Computed values

DFT (r2SCAN) predicts that monoclinic HfZrTiPd4As4 in Pm has an energy above hull of 17 meV/atom, a cohesive energy of 4.89 eV/atom, a states at Fermi level of 0.14 per eV per atom, an unenhanced Sommerfeld coefficient of 3.5 mJ/(mol K²), a density of 8.92 g/cm³ and a formation energy with spin-orbit coupling of -0.834 eV/atom.
DFT (r2SCAN) gives Ba2PdH4 in Pnma a vibrational entropy (50 K) of 29.4 J/(mol K), a vibrational entropy (100 K) of 70.0 J/(mol K), a vibrational entropy (200 K) of 127.4 J/(mol K), a vibrational entropy (298 K) of 170.1 J/(mol K), a vibrational entropy (600 K) of 264.6 J/(mol K) and a vibrational entropy (1000 K) of 345.1 J/(mol K).
r²SCAN+rVV10 gives cubic K8TiAs4 in Fd-3m a vibrational entropy (50 K) of 77 J/(mol K), a vibrational entropy (100 K) of 217 J/(mol K), a vibrational entropy (200 K) of 412 J/(mol K), a vibrational entropy (298 K) of 536 J/(mol K), a vibrational entropy (600 K) of 759 J/(mol K) and a vibrational entropy (1000 K) of 923 J/(mol K).
r²SCAN+rVV10 predicts that KCuPuTeS2 in P21/m has an energy above hull of 23 meV/atom, a cohesive energy of 4.23 eV/atom, a states at Fermi level of 0.40 per eV per atom, an unenhanced Sommerfeld coefficient of 5.70 mJ/(mol K²), a density of 5.66 g/cm³ and a formation energy with spin-orbit coupling of -1.334 eV/atom.
DFT (r2SCAN) predicts that monoclinic Mn3FeAs4 in P2/m has an energy above hull of 29 meV/atom, a cohesive energy of 3.56 eV/atom, a states at Fermi level of 0.42 per eV per atom, an unenhanced Sommerfeld coefficient of 7.92 mJ/(mol K²) and a density of 6.45 g/cm³.
DFT (r2SCAN) gives orthorhombic Tm2RuB6 in Pbam an energy above hull of 0.0 meV/atom, a states at Fermi level of 0.09 per eV per atom, an unenhanced Sommerfeld coefficient of 1.80 mJ/(mol K²) and a density of 9.00 g/cm³.
PBEsol+DMFT gives orthorhombic Ta5Mn in Cmmm (-4.5% isotropic strain within the (001) plane) an electronic heat capacity coefficient γ of 16.692 mJ/(mol K²).
DFT (r2SCAN) predicts that rhombohedral EuGa2As2O7 in R32 has an isochoric heat capacity (50 K) of 62 J/(mol K), an isochoric heat capacity (100 K) of 121 J/(mol K), an isochoric heat capacity (200 K) of 190 J/(mol K), an isochoric heat capacity (298 K) of 230 J/(mol K), an isochoric heat capacity (600 K) of 276 J/(mol K) and an isochoric heat capacity (1000 K) of 290 J/(mol K).
PBEsol+DMFT gives trigonal Rh5PtNi4 in P3m1 an electronic heat capacity coefficient γ of 79.13 mJ/(mol K²).
DFT (r2SCAN) gives orthorhombic Y2Pd3 in Cmce an energy above hull of 110 meV/atom, a cohesive energy of 4.93 eV/atom, a states at Fermi level of 0.49 per eV per atom, an unenhanced Sommerfeld coefficient of 5.80 mJ/(mol K²) and a density of 7.99 g/cm³.
r²SCAN+rVV10 gives rhombohedral Te2Se in R3m an isochoric heat capacity (50 K) of 41.7 J/(mol K), an isochoric heat capacity (100 K) of 62.7 J/(mol K), an isochoric heat capacity (200 K) of 71.4 J/(mol K), an isochoric heat capacity (298 K) of 73.2 J/(mol K), an isochoric heat capacity (600 K) of 74.4 J/(mol K) and an isochoric heat capacity (1000 K) of 74.7 J/(mol K).
r²SCAN+rVV10, harmonic predicts that rhombohedral Y2N in R-3m has a top of the phonon spectrum by r2SCAN of 402 cm⁻¹, a vibrational entropy at 298 K by r2SCAN of 82.5 J/(mol K) and a frequency of the most imaginary phonon by r2SCAN with dispersion forces (negative, or 0 if there is none) of 0 cm⁻¹.
r²SCAN+U gives triclinic La11V4O26 in P-1 an energy above hull of 0.0 meV/atom, a states at Fermi level of 0.22 per eV per atom, an unenhanced Sommerfeld coefficient of 21.3 mJ/(mol K²) and a density of 5.43 g/cm³.
DFT (r2SCAN) gives monoclinic NiRuIr3 in P21/m an energy above hull of 83 meV/atom, a cohesive energy of 6.42 eV/atom, a states at Fermi level of 1.19 per eV per atom, an unenhanced Sommerfeld coefficient of 14.05 mJ/(mol K²), a density of 18.18 g/cm³ and a formation energy with spin-orbit coupling of 0.038 eV/atom.
DFT (r2SCAN) predicts that tetragonal Hf2Cu2Ga in P4/mbm has an energy above hull of 46 meV/atom, a cohesive energy of 4.98 eV/atom, a states at Fermi level of 0.49 per eV per atom, an unenhanced Sommerfeld coefficient of 5.80 mJ/(mol K²), a density of 11.22 g/cm³ and a formation energy with spin-orbit coupling of -0.312 eV/atom.
PBEsol+DMFT gives tetragonal CdRh4Zn2Ge in P4/mmm an electronic heat capacity coefficient γ of 7.216 mJ/(mol K²).
r²SCAN, harmonic predicts that trigonal Ca7Cu16MnS16 in P-3m1 (element: Mn) has a ratio of the lowest phonon gap's upper edge to its lower (1 if there is no gap) by r2SCAN of 1.08, a zero-point energy by r2SCAN of 32.1 meV per atom, a vibrational entropy at 298 K by r2SCAN of 1364 J/(mol K), a mean frequency of Mn's vibrations by r2SCAN of 86 cm⁻¹, a mean force constant of Mn by r2SCAN of 27 N/m and a root-mean-square displacement of Mn along one axis at 0 K by r2SCAN of 0.0624 Å.
r²SCAN+U gives rhombohedral K2ScV3F12 in R-3m an energy above hull of 35 meV/atom, a states at Fermi level of 0.14 per eV per atom, an unenhanced Sommerfeld coefficient of 5.9 mJ/(mol K²) and a density of 2.87 g/cm³.
DFT (r2SCAN) predicts that tetragonal Nb5Bi4 in I4/m has an energy above hull of 20 meV/atom, a cohesive energy of 4.63 eV/atom, a states at Fermi level of 0.49 per eV per atom, an unenhanced Sommerfeld coefficient of 10.35 mJ/(mol K²), a density of 10.46 g/cm³ and a formation energy with spin-orbit coupling of -0.005 eV/atom.
DFT (r2SCAN) predicts that hexagonal V3GeC2 in P63/mmc has an energy above hull of 33 meV/atom, a cohesive energy of 6.06 eV/atom, a states at Fermi level of 0.70 per eV per atom, an unenhanced Sommerfeld coefficient of 9.84 mJ/(mol K²) and a density of 6.37 g/cm³.
DFT (r2SCAN) gives orthorhombic Fe2CoSi in Pmmm an energy above hull of 76 meV/atom, a cohesive energy of 4.93 eV/atom, a states at Fermi level of 0.54 per eV per atom, an unenhanced Sommerfeld coefficient of 5.04 mJ/(mol K²) and a density of 7.52 g/cm³.
DFT (r2SCAN) gives LuCoGe in Pnma an energy above hull of 0.0 meV/atom, a cohesive energy of 4.95 eV/atom, a states at Fermi level of 0.36 per eV per atom, an unenhanced Sommerfeld coefficient of 2.55 mJ/(mol K²) and a density of 10.18 g/cm³.
DFT (r2SCAN) gives melt-quenched amorphous Co0.69B0.31 (remark: a learned potential made the glass) a vibrational entropy at 300 K of 2.72 k_B per atom and a zero-point energy of 56.1 meV/atom.
DFT (r2SCAN) gives tetragonal MnPt3 in I4/mmm an energy above hull of 78 meV/atom, a cohesive energy of 5.50 eV/atom, a states at Fermi level of 1.07 per eV per atom, an unenhanced Sommerfeld coefficient of 10.08 mJ/(mol K²), a density of 17.69 g/cm³ and a formation energy with spin-orbit coupling of -0.422 eV/atom.
r²SCAN+rVV10 gives trigonal La3PTe2 in P-3m1 an energy above hull of 11 meV/atom, a cohesive energy of 5.42 eV/atom, a states at Fermi level of 0.46 per eV per atom, an unenhanced Sommerfeld coefficient of 6.54 mJ/(mol K²), a density of 6.17 g/cm³ and a formation energy with spin-orbit coupling of -1.878 eV/atom.
PBEsol+DMFT predicts that tetragonal SrRhSn in P4/nmm has an electronic heat capacity coefficient γ of 7.446 mJ/(mol K²).
DFT (r2SCAN) predicts that hexagonal Zr3CoNiPdAl3 in P-6 has an energy above hull of 0.0 meV/atom, a cohesive energy of 5.28 eV/atom, a states at Fermi level of 0.40 per eV per atom, an unenhanced Sommerfeld coefficient of 8.37 mJ/(mol K²) and a density of 6.52 g/cm³.
a learned potential, harmonic, at constant volume, on a structure that the potential relaxed and DFT didn't gives cubic BaSrNiWO6 in F-43m a harmonic heat capacity at 298 K by a learned potential of 199 J/(mol K).
DFT (r2SCAN) gives orthorhombic Mg14FeGa in Amm2 an energy above hull of 88 meV/atom, a cohesive energy of 1.91 eV/atom, a states at Fermi level of 0.39 per eV per atom, an unenhanced Sommerfeld coefficient of 14.7 mJ/(mol K²) and a density of 2.29 g/cm³.
DFT (r2SCAN) predicts that monoclinic Cr3PdP4 in Pm has an energy above hull of 80 meV/atom, a cohesive energy of 3.99 eV/atom, a states at Fermi level of 0.57 per eV per atom, an unenhanced Sommerfeld coefficient of 10.72 mJ/(mol K²) and a density of 5.73 g/cm³.
DFT (r2SCAN) predicts that type-II clathrate Ge in Fd-3m has an isochoric heat capacity (50 K) of 6.3 J/(mol K), an isochoric heat capacity (100 K) of 14.2 J/(mol K), an isochoric heat capacity (200 K) of 21.0 J/(mol K), an isochoric heat capacity (298 K) of 23.0 J/(mol K), an isochoric heat capacity (600 K) of 24.4 J/(mol K) and an isochoric heat capacity (1000 K) of 24.8 J/(mol K). Measurements on Ge (diamond cubic, Fd-3m) find a heat capacity of 23.3 J/(mol K) (300 K).
DFT (r2SCAN) predicts that orthorhombic Y11In9Ga4 in Cmmm has an energy above hull of 30 meV/atom, a cohesive energy of 3.91 eV/atom, a states at Fermi level of 0.35 per eV per atom, an unenhanced Sommerfeld coefficient of 19.7 mJ/(mol K²) and a density of 6.31 g/cm³.